Simulation summary

r²SCAN+rVV10 predicts that In31MoSe40S8 (P1, triclinic) has a calculated band-gap energy of 0.46 eV. r2SCAN gives Pd7Al3 (C2/m, monoclinic) a minimum Pd–Al interatomic distance of 2.53 angstrom.